We ran SOGGA on hexagonal Nb₄B₂SnSe [P6̄m2, hexagonal] and found that its cell volume V (8 atoms) is 122.2 Å³ and its volume per atom is 15.28 Å³. We ran HSE06+D3 on rhombohedral Hg₃(BF₄)₂F₄ [R3̄, rhombohedral] and found that its cell volume V (hexagonal axes) is 1393 Å³ and its number of formula units Z is 6. When monoclinic PtAlF₇ [P2₁/c, monoclinic] is calculated with r²SCAN+rVV10, the cell volume V is 410.0 Å³ and the number of formula units Z is 4. We ran DFT-r2SCAN on orthorhombic SrHfSe₃ [Cmcm, orthorhombic] and found that its cell volume V is 1074 Å³, its number of atoms in the cell is 40 and its volume per atom is 26.84 Å³. We ran DFT-r2SCAN on rhombohedral Ag₂ZrTeO₆ [R3, rhombohedral] and found that its cell volume V (hexagonal axes, Z = 3) is 418.5 Å³ and its volume per atom is 13.95 Å³. When VRu2IrO8 [Pm] is calculated with DFT (LDA), the cell volume V is 119.5 Å³ and the number of formula units Z is 1. We ran DFT-r2SCAN on beta-Cu₂HgI₄ and found that its cell volume V is 467.9 Å³ and its number of atoms in the cell is 14. We ran PET-OMAD-S+D3(BJ) (machine-learned potential) on monoclinic Hf₃SSe₅ [Cm, monoclinic] and found that its cell volume V (Z = 2) is 399.1 Å³. We ran r²SCAN+D3(BJ)-ATM+SOC on monoclinic NbSe₂I₂ [C2/m, monoclinic] and found that its cell volume V (Z = 4) is 613.1 Å³. We ran PET-OMat-S (machine-learned potential) on RbLuS2 [P63/mmc] and found that its cell volume V (Z = 2) is 211.4 Å³. When monoclinic RbBiGeS₄ [P2₁/c, monoclinic] is calculated with vdW-DF-cx, the cell volume V (28 atoms) is 748.2 Å³. We ran HSE12s+SOC on trigonal Ti₂Ir₃Ru₃ [P3̄m1, trigonal] and found that its cell volume V (Z = 2) is 223.1 Å³ and its volume per atom is 13.94 Å³. When Sn2SeTe [P4/nmm] is calculated with DFT-PBEsol, the cell volume V (8 atoms) is 229.2 Å³. We ran DFT-r2SCAN on RbSi2O4(OH) [Pna21] and found that its cell volume V is 510.1 Å³, its number of atoms in the cell is 36 and its volume per atom is 14.17 Å³. We ran DFT-HSE06 on PtPd3 [R-3m] and found that its cell volume V (hexagonal axes, 12 atoms) is 179.1 Å³ and its volume per atom is 14.92 Å³. We ran PET-OMat-S (machine-learned potential) on monoclinic FeNi₃B₄ [Pm, monoclinic] and found that its cell volume V (Z = 1) is 63.90 Å³.